Calculated properties

formula & space group & theory & remark & result \\
\hline
MgPdCu2H4 & I-42m & hybrid DFT (HSE06) & - & net magnetisation 0.00 μB per formula unit \\
ScMn2Si2 & I4/mmm & hybrid DFT (HSE06) & other calculations of this phase find no net moment & magnetic moment 7.67 μB per formula unit \\
RbRuHgAs & P4/nmm & DFT-PBEsol & - & total spin moment per formula unit 0.00 μB \\
TiCrSn2O8 & Immm & DFT (LDA) & another spin order may be lower & total spin moment 2.00 μB per formula unit \\
Rb4Fe16GeAsTe14 & Cm & DFT (r2SCAN) & the magnetic order is undecided & total spin moment 0.94 μB per formula unit \\
NaRuF6 & R-3 & AM05 & other calculations of this phase find no net moment & total magnetic moment 3.00 μB/formula unit \\
AlSi2O5(OH) & P1 & r2SCAN+D4 & - & net magnetisation 0.00 μB per formula unit \\
LaMnO3 & Imma & DFT (r2SCAN) & - & magnetic moment per formula unit 4.0 μB \\
AmBr2 & Pnma & r2SCAN+rVV10 & - & magnetic moment 7.00 μB per formula unit \\
EuAgSF & P4/nmm & PBEsol+U & another spin order may be lower & total magnetic moment per formula unit 7.0 μB \\
Pu2RuSi3 & Fmmm & DFT (r2SCAN) & - & magnetic moment 0.00 μB per formula unit \\
NiFeCr4S8 & F-43m & DFT (r2SCAN) & - & magnetic moment 6.00 μB per formula unit \\
cubic LaTiO3 & Pm-3m & DFT (r2SCAN) & - & net moment per formula unit 0.00 μB \\
Ba3CaCo2O8 & P-3m1 & hybrid DFT (HSE06) & not the ground state & total spin moment 10.00 μB per formula unit \\
VFe2Ni6 & C2/m & DFT (r2SCAN) & - & net moment m per formula unit 7.91 Bohr magnetons \\
TbAu2Si2 & I4/mmm & DFT-PBEsol & other calculations of this phase find no net moment & total spin moment per formula unit 5.79 μB \\
Rb3AuO & Pnma & DFT (r2SCAN) & - & magnetic moment 0.00 μB per formula unit \\
CuMn2InS4 & I-42m & PBEsol+SOC & - & net moment 0.00 μB/formula unit \\
CrPd4Au & Pmmm & DFT (r2SCAN) & other calculations of this phase find no net moment & total spin moment 3.44 μB per formula unit \\
Rb2LiSbF6 & Fm-3m & rev-vdW-DF2 & - & total spin moment 0.00 μB per formula unit \\
Pb3TeSe2 & P-3m1 & r2SCAN+rVV10 & - & net magnetic moment 0.00 μB per formula unit \\
LaIn2I5 & P21/m & r2SCAN+rVV10 & - & magnetic moment 0.00 μB per formula unit \\
Li2UBr6 & C2/m & HISS & - & total magnetic moment per formula unit 2.00 μB \\
HoPt3 & Pm-3m & DFT-PBE & 4f moments left out & magnetic moment 0.00 μB/formula unit \\
paramontroseite VO2 & Pnma & DFT-PBEsol & - & total magnetic moment per formula unit 1.00 μB \\
TiTc5 & P-62m & DFT (r2SCAN) & - & net moment m per formula unit 0.00 Bohr magnetons \\
Cd4BeO5 & P21/c & DFT (r2SCAN) & - & net magnetic moment 0.00 μB per formula unit \\
Ca3Y3ScAl6Sn3O24 & R-3c & r2SCAN+rVV10 & - & magnetic moment 0.00 μB per formula unit \\
calcite-type VBO3 & R-3c & TPSS & - & total spin moment per formula unit 2.0 μB \\
Hf2Be2Ga & P4/mbm & DFT (r2SCAN) & - & total spin moment 0.00 μB/formula unit \\
MnPdTeO6 & P-31c & hybrid DFT (HSE06) & - & total spin moment per formula unit 0.00 μB \\
MnVO3 & R3c & DFT (r2SCAN) & other calculations of this phase find no net moment & total spin moment 6.0 μB/formula unit \\